Computed values

r2SCAN run on Sc3IrO (space group Pm-3m) finished: small-sphere absorption in water over the 400–700 nm range = 22 μm²/μm³, small-sphere absorption in water over the 700–1350 nm range = 8.9 μm²/μm³
r2SCAN run on Pt₄Pd₄W (space group No. 139) finished: Im ε_inter at ħω = 0.5 eV = 80, Im ε_inter at ħω = 0.75 eV = 63, Im ε_inter at ħω = 1 eV = 57, Im ε_inter at ħω = 1.25 eV = 57, Im ε_inter at ħω = 1.5 eV = 56, Im ε_inter at ħω = 2 eV = 38
r2SCAN+rVV10 run on Cu2SnO5 (space group P63/mmc) finished: total magnetic moment per atom = 0.0 μ_B/atom
PBEsol run on IrCr₅ (space group No. 123), at 8 GPa (remark: doubtful) finished: largest on-site spin moment = 0.168 μ_B